Simulation summary

We ran rVV10 on an ultrathin sheet of Pt3TeS4Se in #146 (N = 2 layers) and found that its cleavage energy is 0.59 J/m². When Ba2SeI2 in #166 is calculated with r2SCAN+rVV10, the volume is 44.3 Å³ per atom. When VCrP in Ima2 is calculated with r²SCAN, the electrons per atom (filled shells, V 3d) is 4.0, the band centre from the Fermi level (filled shells, V 3d) is -2.54 eV, the electrons per atom (filled shells, Cr 3d) is 5.4, the band centre from the Fermi level (filled shells, Cr 3d) is -2.33 eV, the electrons per atom (filled shells, P 3p) is 3.7 and the band centre from the Fermi level (filled shells, P 3p) is -5.44 eV. We ran r²SCAN on La8CoAg2 in #12 and found that its net magnetic moment is 0.00 μB per atom.